Calculated properties

rhombohedral Y8SiTe4Se3 [R-3m] / r2SCAN+rVV10 / absorption of a small sphere in water (400 to 700 nm): 21 μm²/μm³ / absorption of a small sphere in water (700 to 1350 nm): 14 μm²/μm³
BiOSe [I4/mmm], neutral Bi vacancy, Bi-rich / r²SCAN / unrelaxed formation energy: 4.64 eV
monoclinic MgCdInCl5 [C2/c] / r2SCAN+rVV10 / energy above hull: 68 meV/atom / cohesive energy: 3.11 eV/atom / density: 3.36 g/cm³
triclinic CsHSeO3 [P-1] / r²SCAN / electron mass (at 18° from the normal to the ab plane): 0.90 m_e / electron mass (at 16° from b): 2.1 m_e / electron mass (at 9° from the normal to the bc plane): 16 m_e
rhombohedral Ca3GeCl8 [R-3m] / r2SCAN+rVV10 / hole mass (in the ab plane): 1.9 m_e / hole mass (along c): 3.9 m_e
cubic ScHfFeIr [F-43m] / r²SCAN / nearest neighbours (Hf–Fe): 2.76 Å / nearest neighbours (Sc–Fe): 2.76 Å / nearest neighbours (Sc–Ir): 2.76 Å
body-centered cubic Ba / r²SCAN / density: 3.51 g/cm³ / energy above competing phases: 0 meV/atom; vs measured: density = 3.65 g/cm³ (293 K)
tetragonal AgAu2 [I4_1/amd] / r²SCAN / formation energy: -0.07 eV/atom
RaAu2F12 [P-4m2] / r2SCAN+rVV10 / computed band gap: 2.43 eV
C18H12Dy2O14 [P-1] / HSE06 (remark: 4f levels left out) / computed least direct gap: 4.32 eV
tetragonal SiGe [P-4m2], +3% [100] uniaxial strain / HSE06 / computed smallest direct gap: 0.799 eV
KMnVTe3 [P21/m] / r2SCAN+rVV10 / hole mass (along b): 0.22 m_e / hole mass (at 15° from the normal to the ab plane): 47 m_e